| Compound | Symmetry | Method | Result |
|---|---|---|---|
| Ag5Br8 | C2/m | r2SCAN+rVV10 | Ag–Br nearest-neighbor distance 2.63 Å |
| GaSn | Cmcm | r²SCAN | closest Ga–Ga contact distance 2.77 Å; Ga–Sn nearest-neighbor distance 2.93 Å |
| KMnRuO6 | P312 | r²SCAN | Mn–O nearest-neighbor distance 1.86 Å; Ru–O nearest-neighbor distance 1.88 Å; K–O nearest-neighbor distance 2.75 Å |
| Pt2VSe6 | P21/m | r2SCAN+rVV10 | V–Se nearest-neighbor distance 2.47 Å; Pt–Se nearest-neighbor distance 2.49 Å |
| Na3LaPu2Se6 | C2/m | r2SCAN+rVV10 | Pu–Se nearest-neighbor distance 2.93 Å; La–Se nearest-neighbor distance 2.99 Å; Na–Se nearest-neighbor distance 3.01 Å |
| MgAuAl | Pnma | r²SCAN | Au–Al nearest-neighbor distance 2.58 Å; Mg–Au nearest-neighbor distance 2.86 Å |
| Li2SrGeO2S2 | C2 | r²SCAN | Ge–O nearest-neighbor distance 1.75 Å; Li–O nearest-neighbor distance 1.84 Å; Ge–S nearest-neighbor distance 2.23 Å; Sr–O nearest-neighbor distance 2.56 Å |
| Mn3Al2Si3 | P-1 | r²SCAN | Mn–Si nearest-neighbor distance 2.29 Å; Mn–Al nearest-neighbor distance 2.40 Å |
| TbMoO4F | P21/c | r²SCAN | Mo–O nearest-neighbor distance 1.73 Å; Tb–F nearest-neighbor distance 2.23 Å |
| Na3PaI6Br2 | C2/m | r2SCAN+rVV10 | Na–Br nearest-neighbor distance 2.74 Å; Pa–I nearest-neighbor distance 2.95 Å |
| Ti6MnP2 | P-62m | r²SCAN | Ti–Mn nearest-neighbor distance 2.41 Å; Ti–P nearest-neighbor distance 2.57 Å |
| Na5EuNbP4 | Cc | r²SCAN | Nb–P nearest-neighbor distance 2.38 Å; Na–P nearest-neighbor distance 2.85 Å; Eu–P nearest-neighbor distance 2.95 Å |